Computed values

r²SCAN+rVV10 gives C8H12O2S (P21) an electron band mass of 4.50 mₑ. DFT-LDA predicts that tetragonal Li4SnS4 (lithium orthothiostannate) (I-42m) has an electron band mass of 0.47 mₑ. GGA-PBEsol gives orthorhombic BaAgAsO4 (Cmcm) an electron band mass of 0.37 mₑ. Experimentally, Ga2Te3 (α, cubic, F-43m) has an electron mass of 0.39 m_e. TPSS predicts that Ga2Te3 (I41md) (remark: doubtful) has an electron band mass of 0.39 mₑ. r²SCAN gives Y6CdSi2S14 (P3) an electron band mass of 0.92 mₑ. r²SCAN predicts that Ba2InO3F (P4/nmm) has an electron band mass of 0.39 mₑ. TM predicts that hexagonal WSe2 (tungsten diselenide) (P-6m2) (-1.5% biaxial strain parallel to (0001)) has an electron band mass of 0.46 mₑ. GGA-PBEsol predicts that trigonal CaAlGeH (P3m1) (remark: doubtful: the gap is so narrow that the bands may be inverted) has an electron band mass of 0.23 mₑ. r²SCAN+rVV10 predicts that triclinic C19H25NO8 (P1) has an electron band mass of 3.00 mₑ. r²SCAN+rVV10 gives tetragonal BaAg2SiSe4 (I-42m) an electron band mass of 0.19 mₑ. HSE gives tetragonal BaSr2MgSb2O (I4mm) an electron band mass of 0.14 mₑ. AM05 gives KCdFBrCl (Cm) an electron band mass of 0.44 mₑ.